DFT results

InGaSTe (P-3m1) | rVV10 | B0 28 GPa
Rh2Al2Si (P-3m1) | PBEsol | B0 180 GPa
La7Y2 (P-31m) | r²SCAN | B0 24 GPa
Zr3NbCo8 (R3m) | r²SCAN | B0 175 GPa